DFT results

Q: What does r²SCAN give for Mg2CuZn (Cmcm)?
A: The compression modulus is 68 GPa.

Q: What does G0W0@r2SCAN give for PdCd2In (F-43m)?
A: The hot-electron lifetime at 2 eV (G0W0) is 17.1 fs, the G0W0 electron inelastic scattering length at 2 eV is 20.5 nm, the G0W0 electron inelastic scattering length at 5 eV is 4.34 nm, the quasihole lifetime at 2 eV from one-shot GW is 15.0 fs and the G0W0 hole inelastic mean free path at 2 eV is 8.4 nm.

Q: What does HSE give for Al2CrCl8 (Pca21)?
A: The theoretical energy gap is 3.49 eV.

Task: estimate the r2SCAN with HSE06 band edges result for F on O's site in Ba3(BO3)As (P63/mmc).
Answer: (1+/1−) thermodynamic transition level above the valence band edge 1.95 eV and (1+/1−) thermodynamic transition level below the conduction band edge 0.35 eV

Q: What does r²SCAN give for ScNi2Zn (I4/mmm)?
A: The Sc 3d projected DOS at the Fermi level (states/eV per Sc atom) is 0.61, the Ni 3d projected DOS at the Fermi level (states/eV per Ni atom) is 0.64 and the Zn 3d projected DOS at the Fermi level (states/eV per Zn atom) is 0.011.

Task: estimate the LDA result for Ru4Au5 (I4/mmm).
Answer: electronic density of states near the Fermi level (within about 0.2 eV) 1.089 states/eV per atom

Task: estimate the r²SCAN result for CaSc2Rh3 (P4/mmm).
Answer: width of the energy range where the principal components of Re ε differ in sign 0.00 eV and absorptive part ε_2 of the interband dielectric function averaged from 800 to 2500 nm 33

Task: estimate the r²SCAN result for Pd6Pt3Ga (P21/m).
Answer: theoretical SOC-corrected band gap 0.00 eV

Task: estimate the r²SCAN result for Ta4InC2As (P-6m2).
Answer: absorptive part ε_2 of the interband dielectric function averaged from 800 to 2500 nm 29

Task: estimate the r²SCAN result for Sc2HfTiAs4 (P2/m).
Answer: G 68.2 GPa, Young's modulus E 167 GPa, Poisson's ratio ν 0.23, density ρ 6.55 g/cm3, bulk modulus 101 GPa and A_U 0.69

Task: estimate the r2SCAN+rVV10 result for the zincblende indium monoarsenide (110) surface (F-43m) (InAs-terminated, with InAs beneath, from the bulk band edges).
Answer: surface electron affinity (EA) 4.95 eV
Experiment gives it a surface electron affinity of 4.9 eV (single crystal, (110) face, photoelectric threshold minus gap).

Task: estimate the MACE-MPA-0 (machine-learned potential) result for KSmO2 (R-3m).
Answer: mean atomic volume 17.7 Å³ per atom